| Formula | Symmetry | Theory | Energy above hull [meV/atom] | Cohesive energy [eV/atom] | Density [g/cm³] | Formation energy with spin-orbit coupling [eV/atom] |
|---|---|---|---|---|---|---|
| H3STl | Pmc21, orthorhombic | r²SCAN+rVV10 | 39 | 2.63 | 4.15 | -0.117 |